Simulation summary

We ran r2SCAN on tetragonal YSc<sub>2</sub>Pd<sub>9</sub> (P4/mmm, tetragonal) and found that its unscreened plasma energy of free electrons is 4.49 eV, its least unscreened plasma energy over polarisations is 4.38 eV, its lowest plasmon is 9.28 eV, its sunlight absorbed by an opaque piece is 48 %, its daylight through a 10 nm film is 13 % and its width of hyperbolic range is 0.00 eV.
We ran HSE06 on orthorhombic lanthanum dicyanamide(010) surface (Cmcm, orthorhombic) (N-terminated, with 2 C beneath, from the bulk band edges) and found that its surface ionization energy is 7.7 eV.